First-principles data

ZnP3 (zinc phosphide) (space group Pmmn), evaluated at temperature T = 300 K
functional: r2SCAN
third- to second-order force ratio F3/F2 in percent at classical thermal displacements: 16
4ph percentage of the scattering rate of heat-carrying modes: 5
100 × κC/(κP + κC): 1

Mn2ZrGe4O12 (space group P4/nbm), evaluated at temperature T = 300 K
functional: r2SCAN+U
third- to second-order force ratio F3/F2 in percent at classical thermal displacements: 14
4ph percentage of the scattering rate of heat-carrying modes: 6
100 × κC/(κP + κC): 16

LiFe5O8 (space group P4332), at 600 K
functional: r2SCAN+U
third- to second-order force ratio F3/F2 in percent at classical thermal displacements: 24
4ph percentage of the scattering rate of heat-carrying modes: 7
100 × κC/(κP + κC): 15

Ga2SeS2 (space group Imm2), evaluated at temperature T = 600 K
functional: r2SCAN
third- to second-order force ratio F3/F2 in percent at classical thermal displacements: 25
4ph percentage of the scattering rate of heat-carrying modes: 24
100 × κC/(κP + κC): 2

Ag2FeSnSe4 (space group Pmn21), at 300 K
functional: r2SCAN+rVV10
third- to second-order force ratio F3/F2 in percent at classical thermal displacements: 25
4ph percentage of the scattering rate of heat-carrying modes: 28
100 × κC/(κP + κC): 17

intermetallic NbPtGa (space group F-43m), evaluated at temperature T = 600 K
functional: r2SCAN
third- to second-order force ratio F3/F2 in percent at classical thermal displacements: 18
4ph percentage of the scattering rate of heat-carrying modes: 8
100 × κC/(κP + κC): 1

SrGeOS2 (space group P2_12_12_1), evaluated at temperature T = 600 K
functional: r2SCAN
third- to second-order force ratio F3/F2 in percent at classical thermal displacements: 24
4ph percentage of the scattering rate of heat-carrying modes: 16
100 × κC/(κP + κC): 30

KTbS2 (potassium terbium sulfide) (space group R-3m), evaluated at temperature T = 300 K
functional: r2SCAN+rVV10
third- to second-order force ratio F3/F2 in percent at classical thermal displacements: 20
4ph percentage of the scattering rate of heat-carrying modes: 7
100 × κC/(κP + κC): 1

indium tribromide (space group C2/m), evaluated at temperature T = 300 K
functional: r2SCAN+rVV10
third- to second-order force ratio F3/F2 in percent at classical thermal displacements: 20
4ph percentage of the scattering rate of heat-carrying modes: 11
100 × κC/(κP + κC): 7

BeAl2O4 (space group Pnma), at 300 K
functional: r2SCAN
third- to second-order force ratio F3/F2 in percent at classical thermal displacements: 11
4ph percentage of the scattering rate of heat-carrying modes: 3
100 × κC/(κP + κC): 3

KSi (space group I41/acd), at 300 K
functional: r2SCAN
third- to second-order force ratio F3/F2 in percent at classical thermal displacements: 24
4ph percentage of the scattering rate of heat-carrying modes: 11
100 × κC/(κP + κC): 35

Fe2O(PO4) (space group C2/c), at 600 K
functional: r2SCAN+U
third- to second-order force ratio F3/F2 in percent at classical thermal displacements: 21
4ph percentage of the scattering rate of heat-carrying modes: 25
100 × κC/(κP + κC): 36

Sr2SnS4 (strontium tin sulfide) (space group Ama2), evaluated at temperature T = 300 K
functional: r2SCAN+rVV10
third- to second-order force ratio F3/F2 in percent at classical thermal displacements: 20
4ph percentage of the scattering rate of heat-carrying modes: 18
100 × κC/(κP + κC): 23

ordered Mg0.875Cd0.0625Zn0.0625O (space group Pmmm), evaluated at temperature T = 600 K
functional: r2SCAN
third- to second-order force ratio F3/F2 in percent at classical thermal displacements: 19
4ph percentage of the scattering rate of heat-carrying modes: 10

BeZnSn2As4 (beryllium zinc tin arsenide) (space group I-4), evaluated at temperature T = 600 K
functional: r2SCAN
third- to second-order force ratio F3/F2 in percent at classical thermal displacements: 24
4ph percentage of the scattering rate of heat-carrying modes: 18
100 × κC/(κP + κC): 1

BaSr2CuF8 (barium strontium copper fluoride) (space group P-1), evaluated at temperature T = 300 K
functional: r2SCAN
third- to second-order force ratio F3/F2 in percent at classical thermal displacements: 22
4ph percentage of the scattering rate of heat-carrying modes: 13
100 × κC/(κP + κC): 24

Ba3MgSi2 (space group Ibam), at 300 K
functional: r2SCAN
third- to second-order force ratio F3/F2 in percent at classical thermal displacements: 21
4ph percentage of the scattering rate of heat-carrying modes: 9
100 × κC/(κP + κC): 7

spinel Y2MgSe4, evaluated at temperature T = 300 K
functional: r2SCAN+rVV10
third- to second-order force ratio F3/F2 in percent at classical thermal displacements: 20
4ph percentage of the scattering rate of heat-carrying modes: 10
100 × κC/(κP + κC): 4

ZnNi3O7 (zinc nickel oxide) (space group R-3), evaluated at temperature T = 600 K
functional: r2SCAN+U
third- to second-order force ratio F3/F2 in percent at classical thermal displacements: 18
4ph percentage of the scattering rate of heat-carrying modes: 10
100 × κC/(κP + κC): 5

wurtzite AlN (space group P63mc), at 300 K
functional: r2SCAN
third- to second-order force ratio F3/F2 in percent at classical thermal displacements: 13
4ph percentage of the scattering rate of heat-carrying modes: 2
100 × κC/(κP + κC): 0.00

ZnBeSi2N4 (space group I-4), evaluated at temperature T = 300 K
functional: r2SCAN
third- to second-order force ratio F3/F2 in percent at classical thermal displacements: 11
4ph percentage of the scattering rate of heat-carrying modes: 2
100 × κC/(κP + κC): 0.00

intermetallic BaCaMgBi2 (space group Cmc2_1), evaluated at temperature T = 300 K
functional: r2SCAN+rVV10
third- to second-order force ratio F3/F2 in percent at classical thermal displacements: 19
4ph percentage of the scattering rate of heat-carrying modes: 10
100 × κC/(κP + κC): 4

Hf3ZrO8 (space group P-1), at 600 K
functional: r2SCAN
third- to second-order force ratio F3/F2 in percent at classical thermal displacements: 17
4ph percentage of the scattering rate of heat-carrying modes: 6
100 × κC/(κP + κC): 16

Ba3In2P4 (barium indium phosphide) (space group Pnnm), evaluated at temperature T = 600 K
functional: r2SCAN+rVV10
third- to second-order force ratio F3/F2 in percent at classical thermal displacements: 28
4ph percentage of the scattering rate of heat-carrying modes: 9
100 × κC/(κP + κC): 10

B2SeS2 (space group I4_1md), evaluated at temperature T = 300 K
functional: r2SCAN
third- to second-order force ratio F3/F2 in percent at classical thermal displacements: 13
4ph percentage of the scattering rate of heat-carrying modes: 2
100 × κC/(κP + κC): 1

Zn2Ge3O8 (space group C2/m), evaluated at temperature T = 300 K
functional: r2SCAN
third- to second-order force ratio F3/F2 in percent at classical thermal displacements: 13
4ph percentage of the scattering rate of heat-carrying modes: 7
100 × κC/(κP + κC): 4

MnVO4 (manganese vanadium oxide) (space group Imma), evaluated at temperature T = 600 K
functional: r2SCAN+U
third- to second-order force ratio F3/F2 in percent at classical thermal displacements: 20
4ph percentage of the scattering rate of heat-carrying modes: 16
100 × κC/(κP + κC): 12

InGaAl2O6 (space group C2/c), at 600 K
functional: r2SCAN
third- to second-order force ratio F3/F2 in percent at classical thermal displacements: 20
4ph percentage of the scattering rate of heat-carrying modes: 12
100 × κC/(κP + κC): 23

Ba2Cu2O5 (barium copper oxide) (space group Pna2_1), evaluated at temperature T = 600 K
functional: r2SCAN
third- to second-order force ratio F3/F2 in percent at classical thermal displacements: 25
4ph percentage of the scattering rate of heat-carrying modes: 13
100 × κC/(κP + κC): 31

Ag2In2GeO6 (space group C2/m), evaluated at temperature T = 300 K
functional: r2SCAN
third- to second-order force ratio F3/F2 in percent at classical thermal displacements: 16
4ph percentage of the scattering rate of heat-carrying modes: 16
100 × κC/(κP + κC): 3

calcium hexaluminate (space group P6_3mc), evaluated at temperature T = 300 K
functional: r2SCAN
third- to second-order force ratio F3/F2 in percent at classical thermal displacements: 12
4ph percentage of the scattering rate of heat-carrying modes: 10
100 × κC/(κP + κC): 41

dolomite calcium magnesium dicarbonate (space group R-3), evaluated at temperature T = 300 K
functional: r2SCAN
third- to second-order force ratio F3/F2 in percent at classical thermal displacements: 13
4ph percentage of the scattering rate of heat-carrying modes: 14
100 × κC/(κP + κC): 5